Calculated properties

Within r2SCAN+rVV10, RbCr$_{5}$Te$_{8}$ (space group #12) is found to have a states at the Fermi level per eV per atom of its element (Cr 3d) of 0.24, a states at the Fermi level per eV per atom of its element (Te 5s) of 0.013 and a states at the Fermi level per eV per atom of its element (Te 5p) of 0.23.

Within r2SCAN+rVV10, gallium(III) telluride (Ga$_{2}$Te$_{3}$) (space group #109) (for T = 600 K) is found to have a lattice thermal conductivity (a) of 0.66 W/(m K), a lattice thermal conductivity (b) of 0.66 W/(m K) and a lattice thermal conductivity (c) of 0.55 W/(m K).

Within DFT-r2SCAN, Ta4FeGe3 (space group I4/mcm) is found to have a sizes of spin moments (with spin-orbit coupling, Fe) of 2.84 μB and a net spin moment (with spin-orbit coupling) of 2.83 μB per formula unit.

Within DFT-r2SCAN, Sc2RhB6 (space group Pbam) is found to have a resistivity times mean free path along worst axis of 27.1 ×10⁻¹⁶ Ω m².

Nb$_{3}$Mo$_{5}$ (space group #229) was studied in DFT-r2SCAN, where its shear modulus equals 96.8 GPa, its Young's modulus equals 256 GPa, its Poisson ratio equals 0.32, its density equals 9.61 g/cm³, its hydrostatic bulk modulus equals 238 GPa and its universal anisotropy index equals 0.57.

CmVS3 (space group Pnma) was studied in DFT-r2SCAN, where its volume equals 19 Å³ per atom.

CsHgScSe$_{3}$ (space group #63) was studied in r2SCAN+rVV10 shifted to the HSE06 gap, where its refractive index at 589 nm (along a) equals 2.90, its refractive index at 589 nm (along b) equals 2.56 and its refractive index at 589 nm (along c) equals 3.09.

the TbPdIn (11$\bar{2}$1) surface (space group #189) (outermost layer PdIn, subsurface Tb) was studied in DFT-r2SCAN, where its work function equals 4.0 eV.

Within DFT-HSE06, KMnVS$_{3}$ (space group #63) is found to have a calculated least direct gap of 1.26 eV.

Within DFT-r2SCAN, InGa2Sn (space group P4/mmm) is found to have an interband ε2 (3 eV) of 6.0 and an interband ε2 (5 eV) of 1.2.

Within DFT-r2SCAN, Mn$_{3}$Fe (space group #63) is found to have a resistivity times mean free path along worst axis of 24.1 ×10⁻¹⁶ Ω m² and a spin polarisation of current of 42 %.

AcHgO6I (space group P312) (+3% biaxial strain in the (0001) plane, other dimensions held) was studied in DFT-PBEsol, where its lowest optical phonon at the zone centre (negative if imaginary) equals 41.44 cm⁻¹.

WRuB$_{4}$ (space group #187) was studied in SCAN, where its density of states within about 0.4 eV of the Fermi level equals 0.290 states/eV per atom.

Within HSE06+BSE, anticotunnite lithium oxide (under an applied pressure of 16 GPa) is found to have a binding energy of the lowest direct exciton of 1.177 eV, an energy of the lowest bright exciton of 7.935 eV and a refractive index at 589 nm with excitons of 1.773. In the lab, Li2O (cubic, Fm-3m) at ambient pressure shows a refractive index of 1.644 (at 589 nm, 298 K).

Within DFT-r2SCAN, Pd$_{3}$Se$_{2}$S (space group #135) is found to have an electron mass (in the ab plane) of 0.32 m_e and an electron mass (along c) of 0.31 m_e.

SrCaMgAsP (space group Cmc21) (at 300 K) was studied in r2SCAN+rVV10, where its lattice thermal conductivity within one 100 nm grain (a) equals 2.6 W/(m K), its lattice thermal conductivity within one 100 nm grain (b) equals 1.4 W/(m K) and its lattice thermal conductivity within one 100 nm grain (c) equals 2.0 W/(m K).

Within DFT-r2SCAN, NdRhZn (space group #62) is found to have a mean Bader basin volume (Nd) of 19.6 Å³, a mean Bader basin volume (Rh) of 23.6 Å³ and a mean Bader basin volume (Zn) of 16.4 Å³.

Within DFT-r2SCAN, Li$_{4}$BaAg$_{2}$ (space group #136) is found to have a daylight through a 10 nm film of 59 %, a width of hyperbolic range of 0.00 eV and a mean interband ε2 from 800 to 2500 nm of 35.

Within DFT-r2SCAN, Ti$_{2}$Co$_{2}$Ni$_{2}$GaAl (space group #115) (remark: metallic, and in good metals electrons carry most of the heat) is found to have a bulk over shear modulus of 1.70, a longitudinal sound speed of 6.67 km/s, a transverse sound speed of 3.83 km/s, a mean sound speed of 4.25 km/s, a Debye temperature of 545 K and a minimum lattice thermal conductivity of 1.5 W/(m K).

SrHSeBr (space group #186) was studied in N12, where its formation energy equals -1.1 eV per atom.

Within DFT-HSE06, Y$_{6}$BiO$_{12}$ (space group #148) is found to have a sizes of the largest moments within atomic spheres (O) of 0.45 μB.

the L21 Co$_{2}$MnSn (111) surface (outermost layer a half-occupied layer of Co, subsurface Sn) was studied in DFT-r2SCAN, where its work function equals 4.3 eV.

Cm AlGa3N4(010) [wurtzite (11-20)] on R-3c Ga2O3(01-12) was studied in r2SCAN+rVV10, where its work of separation equals 3.24 J/m², its shortest distance across equals 1.82 Å and its interface dipole equals -0.378 eV.

ordered Sr$_{0.25}$Ca$_{0.75}$Pd$_{2}$ (space group #160) was studied in DFT-r2SCAN, where its volume equals 19 Å³ per atom.